* MgAs$_4$O$_8$ (space group P$\bar{1}$, No. 2): MACE-MPA-0 (machine-learned potential) formation energy -1.4 eV/atom
* YTh$_3$C$_4$ (yttrium thorium carbide) (space group Cmmm, No. 65): GGA-PBEsol formation energy -0.2 eV/atom
* Mg$_5$Ni$_9$P$_7$ (magnesium nickel phosphide) (space group P$\bar{6}$, No. 174): r2SCAN meta-GGA formation energy -0.6 eV/atom
* intermetallic Ba$_5$Sr$_4$Mg$_2$ (space group Pbam, No. 55): r2SCAN meta-GGA formation energy 0.0 eV/atom
* NaLi3Be2F8 (space group Pmma): r2SCAN meta-GGA formation energy -3.3 eV/atom
* C2H7AsO2 (space group C2/c): r2SCAN+rVV10 formation energy -0.5 eV/atom
* Pb$_2$BiTaO$_6$ (lead bismuth tantalum oxide) (space group C2/m, No. 12): MACE-MPA-0+D3(BJ) (machine-learned potential) formation energy -2.0 eV/atom
* K$_3$NbO$_2$SeS (space group Cmm2, No. 35): GGA-PBEsol formation energy -1.7 eV/atom
* Hf$_3$Pt$_2$NiGe$_3$ (hafnium platinum nickel germanide) (space group P3m1, No. 156): GGA-PBEsol formation energy -0.9 eV/atom
* PuHCl$_6$ (space group C2/c, No. 15): r2SCAN+rVV10 formation energy -1.4 eV/atom
* Nb$_2$MoTe$_4$ (niobium molybdenum telluride) (space group I4/mmm, No. 139): r2SCAN+rVV10 formation energy -0.2 eV/atom
* BaTiV$_2$O$_8$ (barium titanium vanadium oxide) (space group P$\bar{3}$m1, No. 164): r2SCAN meta-GGA formation energy -3.0 eV/atom
* LiCuSc$_2$Se$_4$ (lithium copper scandium selenide) (space group P2$_1$/m, No. 11): r2SCAN meta-GGA formation energy -1.5 eV/atom
* rock-salt ytterbium arsenide: PBE+D3 formation energy -1.2 eV/atom; vs lab value: formation enthalpy = -61.8 kcal/mol, or -1.34 eV/atom (NaCl structure)
* HgGeH$_6$ (space group Fm$\bar{3}$m, No. 225): SevenNet-l3i5 (machine-learned potential) formation energy 0.3 eV/atom
* AuHg$_2$GaS$_4$ (gold mercury gallium sulfide) (space group I$\bar{4}$2m, No. 121): DFT-LDA formation energy -0.4 eV/atom
* ZnFeAuSe3 (space group P1): r2SCAN+rVV10 formation energy -0.4 eV/atom
* Ca2CrO3Br (space group P4/nmm): HSE06+D3(BJ) (remark: not the ground state) formation energy -2.7 eV/atom
* Fe$_2$SnBr$_8$ (iron tin bromide) (space group C2/m, No. 12): r2SCAN+U+rVV10 formation energy -0.7 eV/atom
* AmMo(PO$_4$)$_2$ (space group C2/m, No. 12): r2SCAN+U formation energy -2.7 eV/atom
* In3S4 (space group Cmmm): r2SCAN meta-GGA formation energy -0.7 eV/atom
* SbNi2GaO6 (space group R3): r2SCAN meta-GGA formation energy -1.5 eV/atom
* AuYTe$_2$ (gold yttrium telluride) (space group R3m, No. 160): vdW-DF2 formation energy -0.8 eV/atom
* ordered Ta$_{1.5}$Nb$_{0.5}$Mo (space group P4/mmm, No. 123): WC formation energy -0.1 eV/atom
* Ag$_4$Cl$_6$F (space group C2, No. 5): r2SCAN+rVV10 formation energy -0.7 eV/atom
* TlBi$_4$S$_7$ (thallium bismuth sulfide) (space group P$\bar{3}$m1, No. 164): r2SCAN+rVV10 formation energy -0.4 eV/atom
* NbAgSi$_2$ (niobium silver silicide) (space group P4/nmm, No. 129): LAK (remark: doubtful: it includes the strain energy of another functional's geometry) formation energy -0.1 eV/atom
* YIn$_3$Ir$_4$O$_{14}$ (yttrium indium iridium oxide) (space group R$\bar{3}$m, No. 166): r2SCAN meta-GGA (remark: doubtful) formation energy -1.6 eV/atom
* ZrZnSi (zirconium zinc silicide) (space group P$\bar{6}$m2, No. 187): r2SCAN meta-GGA formation energy -0.6 eV/atom
* NaTaN2 (space group P2/c): r2SCAN meta-GGA formation energy -1.1 eV/atom
* Ca3Ru (space group R-3m): r2SCAN meta-GGA formation energy 0.0 eV/atom
* vanadium(III) phosphate (space group Pnma, No. 62): r2SCAN+U formation energy -2.5 eV/atom